Simulation summary

With r2SCAN meta-GGA, we obtain for NaLiCO3 (P1) a distance to the next valence band of 0.00 eV.
With r2SCAN+rVV10, we obtain for InK2LiP2 (Ibam) a distance to the next valence band of 0.11 eV.